| Formula | Space group | System | Functional | Remark | Result |
|---|---|---|---|---|---|
| MoN$_{2}$F$_{5}$ | Immm | - | r2SCAN+U+rVV10 | - | energy above hull 50 meV/atom; density 2.83 g/cm³ |
| Hf$_{5}$Si$_{3}$/GaN(0001) Schottky junction | - | - | DFT (r2SCAN) | - | interface energy 0.64 J/m² |
| ThCuSnH | P-3m1 | - | DFT (r2SCAN) | - | states at Fermi level with spin-orbit coupling 0.06 per eV per atom |
| La$_{5}$Ni$_{2}$Au$_{2}$ | Cmce | - | DFT (r2SCAN) | - | plasma frequency 2.04 eV; rms Fermi velocity 2.05 ×10⁵ m/s; resistivity times mean free path 26.8 ×10⁻¹⁶ Ω m²; lowest plasma frequency 1.88 eV; highest plasma frequency 2.22 eV; resistivity times mean free path along best axis 24.5 ×10⁻¹⁶ Ω m² |
| Cs2MoBrCl5 | I4mm | - | hybrid DFT (HSE06) | - | calculated band gap 1.49 eV |
| a-Al$_2$O$_3$ | - | bismuth substitutional on aluminum | hybrid DFT (HSE06) | this method failed its lab check; a learned potential made the glass | standard deviation over sites of the transition level above valence band (+1/0) 0.60 eV; standard deviation over sites of the transition level above valence band (0/-1) 0.43 eV |
| La$_{2}$Rh$_{2}$Ir$_{3}$B$_{4}$ | Fmmm | - | DFT (r2SCAN) | - | unscreened plasma energy of free electrons 2.81 eV; least unscreened plasma energy over polarisations 1.90 eV; lowest plasmon 19.59 eV; sunlight absorbed by an opaque piece 49 %; daylight through a 10 nm film 26 %; width of hyperbolic range 0.00 eV |
| Zr$_{3}$In$_{3}$Al$_{2}$ | P-62m | - | DFT (r2SCAN) | - | electrons per atom (filled shells, Al 3p) 2.2; band centre from the Fermi level (filled shells, Al 3p) -3.06 eV |
| YScGa4 | Immm | - | DFT (r2SCAN) | - | colour CIELAB (L*) 74; colour CIELAB (a*) 3; colour CIELAB (b*) 0.00; colour CIELAB (C*) 3 |
| SnB2O3F2 | P31m | - | DFT (r2SCAN) | - | mean Bader basin volume (Sn) 20.1 Å³; mean Bader basin volume (B) 1.1 Å³; mean Bader basin volume (O) 12.4 Å³; mean Bader basin volume (F) 12.2 Å³ |
| Fe7Ti5O18 | P1 | - | DFT (r2SCAN) | - | bulk modulus 195 GPa |
| YZnSn | P6$_{3}$/mmc | - | PBEsol with spin–orbit coupling | - | resistivity at 300 K 23.0 μΩ cm |
| amorphous 43.4SnO$_{2}$-42.3ZnO-14.3Ga$_{2}$O$_{3}$ (mol%) | - | - | r2SCAN with HSE06's shift | a learned potential made the glass | refractive index at 633 nm 2.030 |
| La$_{3}$AuGeS$_{7}$ | P6$_{3}$ | - | hybrid DFT (HSE06) | - | calculated least direct gap 2.76 eV; calculated band gap with spin-orbit coupling 2.62 eV; calculated least direct gap with spin-orbit coupling 2.63 eV |
| KEuFe$_{4}$P$_{4}$ | P4/mmm | - | DFT (r2SCAN) | - | quadrupole coupling size (Eu) 70.4 MHz; highest NQR line (Eu) 21.0 MHz; field gradient Vzz (Fe) 3.05 ×10²¹ V/m²; field gradient's asymmetry (Fe) 0.64 |
| 2H-YCuO$_{2}$ | - | (21-30) surface plane, top layer CuO$_{2}$, then 2 Y | DFT (r2SCAN) | - | calculated gap at face 2.29 eV |
| CaLa$_{3}$As$_{4}$ | Pm-3m | - | r2SCAN+rVV10 | - | field gradient Vzz (Ca) 0.00 ×10²¹ V/m²; field gradient Vzz (La) -1.44 ×10²¹ V/m²; field gradient's asymmetry (La) 0.00; quadrupole coupling size (La) 7.18 MHz; highest NQR line (La) 1.54 MHz |
| Cs$_{6}$AuH$_{5}$ | C2/m | - | r2SCAN+rVV10 | - | hole mass (at 5° from the normal to the ab plane) 0.77 m_e; hole mass (along b) 0.80 m_e; hole mass (at 5° from a) 0.81 m_e |
| a-Al$_{2}$O$_{3}$ with a HfNi metal gate | - | - | DFT (r2SCAN) | a learned potential made the glass; this method failed a lab check: effective work function on HfO₂ | effective work function 3.805 eV |
| Ca2Sb2S5 | P21/c | Li on Ca's site, site 4e at 0.11 0.22 0.31 | r2SCAN+rVV10 with HSE06 band edges | - | transition level above valence band (0/-1) 0.03 eV; transition level below conduction band (0/-1) 2.12 eV |
| Ca$_{2}$PdPt$_{3}$As$_{4}$ | P-4m2 | - | DFT (r2SCAN) | - | width of hyperbolic range 0.00 eV; mean interband ε2 from 800 to 2500 nm 34 |
| Ba$_{2}$MnUO$_{6}$ | Fm-3m | - | r2SCAN+U shifted to the HSE06 gap | - | refractive index at long wavelengths 2.14; electronic permittivity 4.56; refractive index at 589 nm 2.22; onset of direct absorption at 1 per μm 3.15 eV; calculated onset above band gap 0.84 eV; onset of direct absorption at 10 per μm 3.87 eV |
| farringtonite Mg3(PO4)2 | P21/c | holes | r2SCAN with spin–orbit coupling | The holes are so heavy that they may hop rather than move in bands, which the calculation assumes | Seebeck coefficient at 300 K (doping 1e+18 per cm³) 780 μV/K; Seebeck coefficient at 300 K (doping 1e+19 per cm³) 582 μV/K; Seebeck coefficient at 300 K (doping 1e+20 per cm³) 384 μV/K; Seebeck coefficient at 300 K (doping 1e+21 per cm³) 188 μV/K |
| SrTi2N3 | Immm | - | hybrid DFT (HSE06) | - | lowest optical phonon at the zone centre (negative if imaginary) 142.8 cm⁻¹ |